{"compound": "hexagonal HfV2N3", "space_group": "P-6m2, no. 187", "method": "DFT (PBEsol)", "phonon-limited basal-plane resistivity at 300 K [micro-ohm cm]": 22.45, "phonon-limited resistivity along the c axis at 300 K [micro-ohm cm]": 154.4, "electron-phonon coupling strength λ": 0.244, "electron mean free path λ (300 K) [nm]": 6.711}
{"compound": "tetragonal Zn2Sc2Zr", "space_group": "I4/mmm, no. 139", "system": "constrained to the Mg2Sc2Zr lattice", "method": "r2SCAN meta-GGA", "phonon-limited basal-plane resistivity at 300 K [micro-ohm cm]": 70.16, "phonon-limited resistivity along the c axis at 300 K [micro-ohm cm]": 135.2, "electron-phonon coupling strength λ": 0.797, "electron mean free path λ (300 K) [nm]": 2.369}